{"compound": "delafossite CuGaO2", "space_group": "R-3m", "method": "r2SCAN", "cell volume (hexagonal axes, 12 atoms) [Å³]": 130.7, "volume per atom [Å³]": 10.89}
{"compound": "NaAgIn2Se4", "space_group": "No. 166", "method": "r2SCAN", "cell volume (hexagonal axes, 24 atoms) [Å³]": 559.2}
{"compound": "Al2CS", "space_group": "No. 160", "method": "PBEsol", "cell volume (hexagonal axes, 12 atoms) [Å³]": 184.1}
{"compound": "Na5Al3F14", "space_group": "P4/mnc", "method": "PET-OMATPES (a learned potential that was trained on r²SCAN), at its own relaxed structure and not DFT's", "cell volume [Å³]": 495.9, "number of formula units Z": 2}
{"compound": "K3Tl2InO6", "space_group": "No. 12", "method": "r2SCAN", "cell volume [Å³]": 367.1, "number of atoms in the cell": 24}
{"compound": "Ac3Mg3Ni2Zn", "space_group": "No. 189", "method": "r2SCAN", "cell volume [Å³]": 225.5, "number of atoms in the cell": 9, "volume per atom [Å³]": 25.06}
{"compound": "tau-manganese aluminum", "space_group": "No. 123", "method": "r2SCAN", "cell volume [Å³]": 27.78, "number of formula units Z": 1}
{"compound": "Pd2ZrSn", "space_group": "No. 225", "method": "vdW-DF2", "cell volume (16 atoms) [Å³]": 317.4}
{"compound": "Y2GeSiO7", "space_group": "No. 12", "method": "PBEsol", "cell volume [Å³]": 592.8, "number of formula units Z": 4}
{"compound": "Hg3In3As2PSe3", "space_group": "No. 8", "method": "AM05", "cell volume (24 atoms) [Å³]": 687.3}
{"compound": "Ga4NP2As", "space_group": "No. 8", "method": "HSE06", "cell volume (Z = 2) [Å³]": 293.1, "volume per atom [Å³]": 18.32}
{"compound": "SnAg", "space_group": "No. 194", "method": "PBEsol", "cell volume [Å³]": 89.92, "number of formula units Z": 2, "volume per atom [Å³]": 22.48}
{"compound": "AlIn3P4", "space_group": "No. 215", "method": "PBEsol", "cell volume [Å³]": 192.1, "number of formula units Z": 1}
{"compound": "TaTiRu3Co3", "space_group": "P4mm", "method": "r2SCAN", "cell volume [Å³]": 103.3, "number of formula units Z": 1, "volume per atom [Å³]": 12.92}
{"compound": "Mn8FeNi3As4", "space_group": "No. 215", "method": "PET-OMat-S (machine-learned potential)", "cell volume (16 atoms) [Å³]": 194.1}
{"compound": "Rh4Zn3Sb", "space_group": "I4/mmm", "method": "r2SCAN", "cell volume [Å³]": 225.8, "number of formula units Z": 2}
{"compound": "WCu2Al", "space_group": "No. 99", "method": "EAM (force field)", "cell volume [Å³]": 58.54, "number of formula units Z": 1}
{"compound": "Bi2HgTiO6", "space_group": "No. 146", "method": "r²SCAN+rVV10", "cell volume (hexagonal axes, 30 atoms) [Å³]": 418.2}
{"compound": "MoAg", "space_group": "No. 51", "method": "PBEsol", "cell volume (Z = 2) [Å³]": 63.17, "volume per atom [Å³]": 15.79}
{"compound": "Nb6Mo5Co", "space_group": "No. 71", "method": "SOGGA11", "cell volume [Å³]": 387.6, "number of formula units Z": 2, "volume per atom [Å³]": 16.15}
{"compound": "La3CoAl3Si2", "space_group": "No. 189", "method": "LAK", "cell volume [Å³]": 199.7, "number of formula units Z": 1}
{"compound": "TaSi", "space_group": "No. 109", "method": "PBEsol", "cell volume (8 atoms) [Å³]": 133.2, "volume per atom [Å³]": 16.65}
{"compound": "Li4FeCr3O8", "space_group": "No. 115", "method": "r²SCAN+U", "cell volume [Å³]": 137.9, "number of formula units Z": 1}
{"compound": "gallium antimonide", "space_group": "No. 205", "method": "PBEsol", "cell volume [Å³]": 416.1, "number of formula units Z": 8, "volume per atom [Å³]": 26.00}